Li2CaPaS4 [I-4m2] by r2SCAN => net magnetic moment μ 0.12 μB/atom
trigonal Ru4TiBa6KO18 [P-3m1, no. 164] by r2SCAN+rVV10 (remark: the magnetic order is undecided) => net magnetic moment μ 0.00 μB/atom
monoclinic MnAgO2 [C2/m, no. 12], ε_biax = -2% in the (100) plane by optB86b-vdW+SOC (remark: not the ground state) => net magnetic moment μ 1.00 μB/atom
hexagonal NbHf2RbN4 [P63mc, no. 186] by r2SCAN => net magnetic moment μ 0.00 μB/atom
orthorhombic SnMg2Se4 [Imma, no. 74] by r2SCAN+rVV10 => net magnetic moment μ 0.00 μB/atom
Zr6PtPb [Pm-3] by r2SCAN => net magnetic moment μ 0.00 μB/atom
orthorhombic SnGa2La2 [Cmcm, no. 63] by r2SCAN => net magnetic moment μ 0.00 μB/atom
orthorhombic AlNi4 [Imma, no. 74] by r2SCAN => net magnetic moment μ 0.26 μB/atom
rhombohedral CuCo3 [R-3m, no. 166], (11-20) facet, 7.4 Å thick by HISS (remark: doubtful: the cells may be in different spin or electronic states, so their differences needn't come from the stated change) => net magnetic moment μ 1.53 μB/atom
trigonal BiIF2 [P3m1, no. 156] by r2SCAN => net magnetic moment μ 0.00 μB/atom
orthorhombic ordered Ba0.5Ca0.5SnSb2 [Cmme, no. 67] by r2SCAN => net magnetic moment μ 0.00 μB/atom
La3MnN5 [I4/mcm] by r2SCAN => net magnetic moment μ 0.11 μB/atom